CuAuAl4 (P4/mmm) / r2SCAN / density of states at the Fermi level with spin-orbit coupling 0.26 per eV per atom
Ti4Zn3Sn (Pmma) / r2SCAN / density of states at the Fermi level with spin-orbit coupling 0.46 per eV per atom
Y2AlSn2 (Immm) / r2SCAN / density of states at the Fermi level with spin-orbit coupling 0.49 per eV per atom
Hf4GaAlN2 (P-6m2) / r2SCAN / density of states at the Fermi level with spin-orbit coupling 0.29 per eV per atom